## ZrP2 (P4/nmm)
r2SCAN meta-GGA results
plasma frequency: 5.17 eV
rms Fermi velocity: 7.46 ×10⁵ m/s
resistivity times mean free path: 15.2 ×10⁻¹⁶ Ω m²
lowest plasma frequency: 2.09 eV
highest plasma frequency: 6.16 eV
resistivity times mean free path along best axis: 11.0 ×10⁻¹⁶ Ω m²

## wurtzite-stannite Cu2ZnGeS4 (010) (Pmn21, No. 31), outermost layer Cu2S2, subsurface ZnGeS2
r2SCAN meta-GGA results
surface energy: 0.28 J/m²

## Ba1 H1 P1 Zn1 (P3m1, No. 156)
rSCAN results
volume: 19.5 Å³ per atom

## Cs2 H6 K1 Rb3 (C2/m, No. 12)
r²SCAN+rVV10 results
quadrupole coupling size (K): 0.858 MHz
highest NQR line (K): 0.429 MHz

## SrCaInN (Cmcm), (001) surface, 7.4 Å film
DFT-LDA results
remark: doubtful: it includes the strain energy of another functional's geometry
surface energy: 0.85 J/m²

## Ge2 Mg2 Rh1 (C2/m, No. 12)
r2SCAN meta-GGA results
resistivity times mean free path along worst axis: 29.9 ×10⁻¹⁶ Ω m²

## Ba2 F20 Ru1 Zr3 (P1, No. 1)
r2SCAN meta-GGA results
remark: the magnetic order is undecided
magnetic moment: 0.08 μB per atom

## Ca1 F6 Pd1 (P-31c, No. 163)
HSE06 hybrid DFT results
theoretical band gap: 4.39 eV